First-principles data

amorphous Zn50Ge26Sn24 oxide
functional: r²SCAN+rVV10
remark: a learned potential made the glass
density (d): 5.521 g/cc
Young's modulus E: 96.379 GPa
mean number of nearest neighbours around a cation: 4.708
bond length (mean): 1.963 Å
energy of formation ΔE_f: -1.687 eV per atom

rhombohedral NdFeO3 in R-3c
functional: r²SCAN+U
theoretical density: 6.96 g/cc
ΔE vs. competing phases: 24 meV/atom
expt.: NdFeO3 (Pnma): density = 6.96 g/cm³ (single crystal, X-ray density, X-ray diffraction)